Computed values

We ran r²SCAN on tetragonal NbV2Al (space group P4/mmm) and found that its electric field gradient Vzz at Nb is -5.73 ×10²¹ V/m², its EFG asymmetry (Nb) is 0.00, its abs(CQ) for Nb is 44.3 MHz, its highest-frequency Nb NQR line is 7.39 MHz, its electric field gradient Vzz at V is 2.78 ×10²¹ V/m² and its EFG asymmetry (V) is 0.59. When AsSCl (space group P63mc) is calculated with LDA (VWN), the reciprocal of the direction-averaged inverse hole effective mass is 0.959 m_e. We ran r²SCAN on a-Al0.79La0.14B0.07OxNy (N/(N+O) = 0.1) (remark: a learned potential made the glass) and found that its low-frequency dielectric constant is 10.933. We ran HSE06 + spin-orbit coupling on orthorhombic BaSrMgAsP (space group Cmc21) and found that its relaxation-time-normalized electrical conductivity of the undoped crystal at 900 K is 0.00037 ×10¹⁸ per Ω m s. We ran r²SCAN on hexagonal Cs3B6H12Se4Br (space group P63mc) and found that its largest linear electro-optic coefficient is 0.80 pm/V, its largest EO figure of merit n³r is 4.32 pm/V and its largest n³r divided by the dielectric constant along the field is 0.81 pm/V. We ran PBEsol on AlN (space group F-43m) (+2% biaxial strain in the (001) plane, other dimensions held) and found that its E(ε) − E(0) is 11.10 meV atom⁻¹ and its direction-averaged in-plane stress σip (positive for tension) is 8.233 GPa. We ran r²SCAN on rhombohedral Na4Y3ScS8 (space group R-3m) and found that its average electron effective mass is 0.80 m_e. When electron carriers in monoclinic ordered AuSe0.5S0.5 (space group Cm) is calculated with r²SCAN + spin-orbit coupling (remark: The undoped crystal's own electrons and holes change the coefficient by 10 μV/K or more up to 10¹⁸ per cm³ at 300 K, up to 10¹⁹ at 600 K and up to 10²⁰ at 900 K, and the second set's often at heavier doping and lower temperature too. Those values hang on the gap, and on giving electrons and holes the same relaxation time. r2SCAN usually makes a gap too narrow. HSE06 gives these bands a gap of 0.55 eV), the S (300 K, doping 1e+18 cm⁻³) is -406 μV/K, the S (300 K, doping 1e+19 cm⁻³) is -247 μV/K, the S (300 K, doping 1e+20 cm⁻³) is -97 μV/K and the S (300 K, doping 1e+21 cm⁻³) is -23 μV/K. We ran r²SCAN on tetragonal FeCu3 (space group P4/mmm) and found that its V/N is 11.6 Å3/atom. When BaYCuCoO5 (space group P4mm) is calculated with r²SCAN+U and HSE06 (remark: signs depend on the cell's orientation), the e15 is 0.15 C m⁻², the e31 is 0.35 C m⁻² and the e33 is 2.01 C m⁻². When orthorhombic lanthanum titanium trioxide is calculated with r²SCAN+U, the effective hole mass parallel to b is 5.7 m_e, the c-axis hole effective mass is 8.0 m_e and the effective mass of holes in the a direction is 9.2 m_e. When monoclinic KTlS (space group P21/m) is calculated with r²SCAN+rVV10, the ΔHf is -0.88 eV atom⁻¹. We ran r²SCAN on CrFe2Pd2 (space group I4/mmm) (at 4.5 GPa) (remark: doubtful) and found that its magnetization M is 0.60 μ_B/atom. When monoclinic BaCeCuS4 (space group P21/m) is calculated with r²SCAN, the Ba 5d partial density of states at the Fermi level per eV per Ba atom is 0.007, the Ce 5d partial density of states at the Fermi level per eV per Ce atom is 0.020, the Ce 4f partial density of states at the Fermi level per eV per Ce atom is 0.83, the Cu 3d partial density of states at the Fermi level per eV per Cu atom is 0.093 and the S 3p partial density of states at the Fermi level per eV per S atom is 0.087. When orthorhombic Hf3CuN (space group Cmcm) is calculated with r²SCAN, the ρ is 12.87 g cm⁻³, the decomposition energy ΔEd (compound minus competing phases) is -40 meV atom⁻¹, the cohesive energy (E_coh) is 6.50 eV atom⁻¹ and the electronic density of states at the Fermi level N(EF) is 0.60 per eV per atom. When monoclinic Tl2MgNpS4 (space group P2/m) is calculated with r²SCAN+rVV10, the magnitude of ms(Np) with SOC is 2.77 Bohr magnetons.